compound & theory & computed band gap [eV] \\
\hline
half-Heusler HfRhAs & HSE06 & 1.03 \\